SrCaPd<sub>2</sub> [P4/mmm] / r²SCAN / cell volume per atom: 23.5 Å^3/atom
W<sub>2</sub>Si [I4/mcm] / r²SCAN / cell volume per atom: 14.4 Å^3/atom
SrCa4Mg5 [P4/mmm] / r²SCAN / cell volume per atom: 32.4 Å^3/atom
V5Fe2Ru [Cmmm] / PET-OMat-S (machine-learned potential) / cell volume per atom: 12.6 Å^3/atom
BaSmCuSe<sub>2</sub>S [Cmcm] / r²SCAN+rVV10 / cell volume per atom: 25.0 Å^3/atom
Y<sub>5</sub>CuSe<sub>4</sub> [C2/m] / r²SCAN / cell volume per atom: 24.0 Å^3/atom
Sc<sub>5</sub>IrGa<sub>2</sub> [I4/mmm] / r²SCAN / cell volume per atom: 19.1 Å^3/atom
Ti<sub>2</sub>Co<sub>2</sub>SiGe [Pmc2<sub>1</sub>], 4 + 4 superlattice / PET-OMat-S (machine-learned potential) / cell volume per atom: 13.5 Å^3/atom
Sr<sub>12</sub>InGa<sub>6</sub> [Im-3] / r²SCAN / cell volume per atom: 37.2 Å^3/atom
Ta<sub>8</sub>Co<sub>2</sub>SiGe [P422] / LDA / cell volume per atom: 15.4 Å^3/atom
Ba7GaBi2O2 [I4/mmm] / MACE-MPA-0 (machine-learned potential) / cell volume per atom: 35.9 Å^3/atom
Sr<sub>3</sub>Ag<sub>2</sub>Au [Cmmm] / r²SCAN / cell volume per atom: 28.8 Å^3/atom
BeZn3Te4 [I-42m], -2% biaxial strain in the (001) plane / PBEsol / cell volume per atom: 25.8 Å^3/atom
PtBiTe [Pmn2<sub>1</sub>], +2.4% uniaxial strain along [001] / HSE06 / cell volume per atom: 26.2 Å^3/atom
Ca3Cu2V3O12 [I41/acd] / r²SCAN+U / cell volume per atom: 12.0 Å^3/atom
V<sub>5</sub>GaB<sub>2</sub> [I4/mcm] / r²SCAN / cell volume per atom: 11.4 Å^3/atom